| Crystal | Space group | Functional | Theoretical minimum direct band gap [eV] |
|---|---|---|---|
| ordered Mg0.4Cd0.6Te0.2S0.8 | I-4m2 | HSE06 | 1.87 |